Compound & Symmetry & Functional & Result \\
\hline
AlK$_{3}$As$_{2}$ & P$\bar{1}$ & r²SCAN+rVV10 & hole effective mass along [110] 1.6 m₀; hole effective mass along a direction 18° from [1$\bar{1}$0] 45 m₀ \\
Ca2AlVO6 & P21/c & r2SCAN & m$_{h}$* (8° from c*) 2.5 m₀; effective mass of holes at 8° to the a-axis 2.8 m₀; hole effective mass along b 3.1 m₀ \\
MnRaF$_{4}$ & Cmc2$_{1}$ & r²SCAN+U & c-axis hole effective mass 25 m₀ \\
La$_{5}$SrF$_{17}$ & Cm & r2SCAN & hole mass 2° off the c-axis 1.7 m₀; hole effective mass along b 14 m₀; effective mass of holes at 2° to the bc-plane normal 17 m₀ \\
CuRb$_{2}$Cs$_{3}$Sb$_{2}$ & R$\bar{3}$m & r²SCAN+rVV10 & m* of holes parallel to the (001) plane 1.1 m₀; c-axis hole effective mass 0.78 m₀ \\
RuLiCl$_{6}$ & C2/m & r²SCAN+rVV10 & hole effective mass along a direction 5° from [101] 0.95 m₀; hole effective mass along a direction 4° from [10$\bar{1}$] 1.1 m₀ \\
Tl2Np2O7 & C2/m & r2SCAN & hole effective mass along b 7.9 m₀ \\
Rb5KI6 & C2/m, No. 12 & r²SCAN+rVV10 & hole effective mass along a direction 3° from [10$\bar{1}$] 2.5 m₀; effective hole mass at right angles to that direction 2.5 m₀ \\
H$_{2}$Si$_{2}$O$_{3}$ & R$\bar{3}$ & r²SCAN+rVV10 & m* of holes parallel to the (001) plane 13 m₀; c-axis hole effective mass 10 m₀ \\
Ba$_{3}$As$_{4}$ & Fdd2 & r²SCAN+rVV10 & hole effective mass along b 0.82 m₀; m*$_{h}$,a 1.1 m₀; c-axis hole effective mass 1.3 m₀ \\
Na3SiH7 & C2/m & r2SCAN & hole effective mass along a direction 2° from [101] 1.2 m₀; hole effective mass along b 1.8 m₀; hole effective mass along a direction 15° from [10$\bar{1}$] 1.9 m₀ \\
Zn$_{2}$NaCsP$_{2}$ & P$\bar{3}$m1 & r2SCAN & m* of holes parallel to the (001) plane 0.31 m₀; c-axis hole effective mass 12 m₀ \\
NpAc$_{2}$K$_{3}$S$_{6}$ & C2/m & r²SCAN+rVV10 & effective mass of holes at 3° to the a-axis 18 m₀; hole effective mass along b 31 m₀ \\
BaSeF & C2/m & r²SCAN+rVV10 & hole effective mass along b 0.97 m₀; effective mass of holes at 5° to the bc-plane normal 8.9 m₀; hole mass 5° off the c-axis 34 m₀ \\
Zn4NiSe5 & P1 & r2SCAN & effective mass of holes at 33° to the bc-plane normal 0.17 m₀; hole effective mass along a direction 8° from [110] 0.80 m₀; hole effective mass along a direction 15° from [1$\bar{1}$1] 3.0 m₀ \\
NdBrCl$_{2}$ & P2$_{1}$/m & r²SCAN+rVV10 & effective mass of holes at 15° to the bc-plane normal 1.9 m₀; hole effective mass along b 3.0 m₀; hole mass 15° off the c-axis 14 m₀ \\
NbTiYO$_{6}$ & P$\bar{3}$1c & r2SCAN & m* of holes parallel to the (001) plane 4.0 m₀; c-axis hole effective mass 1.7 m₀ \\
paraelectric CsH$_{2}$PO$_{4}$ & - & r2SCAN & hole effective mass along b 2.7 m₀; m*$_{h}$,a 12 m₀ \\
Bi$_{2}$Te$_{4}$O$_{11}$ & P2$_{1}$/c & r2SCAN & effective mass of holes at 18° to the a-axis 4.9 m₀; hole effective mass along b 5.1 m₀; m$_{h}$* (18° from c*) 9.3 m₀ \\
MgCaSrSbAs & Cmc2$_{1}$ & r²SCAN+rVV10 & c-axis hole effective mass 0.76 m₀; m*$_{h}$,a 0.80 m₀; hole effective mass along b 1.9 m₀ \\
ZnCdGe$_{2}$P$_{4}$ & I$\bar{4}$ & r2SCAN & m* of holes parallel to the (001) plane 0.48 m₀; c-axis hole effective mass 0.42 m₀ \\
Al$_{2}$MgTeSe$_{3}$ & P1 & r²SCAN+rVV10 & hole effective mass along a direction 9° from [11$\bar{1}$] 0.68 m₀; m$_{h}$* (22° from c*) 1.6 m₀; hole effective mass along a direction 16° from [1$\bar{1}$0] 6.2 m₀ \\
C13H13Br3O3 & P-1 & r²SCAN+rVV10 & hole effective mass along a direction 9° from [110] 2.8 m₀; hole effective mass along a direction 4° from [101] 6.4 m₀; hole effective mass along a direction 17° from [1$\bar{1}$$\bar{1}$] 36 m₀ \\
CoLaN$_{3}$ & C2/m & r2SCAN & m*$_{h}$,a 1.2 m₀; hole effective mass along b 13 m₀; effective mass of holes along c* 23 m₀ \\